Computed values

Calculations on WTiO5 (space group Pmm2) with PBE yield a conventional cell volume (Z = 2) of 171.0 Å³ and a volume per atom of 12.21 Å³.

With OFR2, we obtain for MoAl3 (space group P4/mmm) a conventional cell volume of 61.63 Å³ and a number of formula units Z of 1.

Calculations on spinel cadmium indium oxide with LDA yield a conventional cell volume of 766.7 Å³, a number of atoms in the cell of 56 and a volume per atom of 13.69 Å³.

Calculations on Fe2VF9 (space group P-3m1) with PBE+U yield a conventional cell volume of 179.3 Å³, a number of formula units Z of 1 and a volume per atom of 14.94 Å³.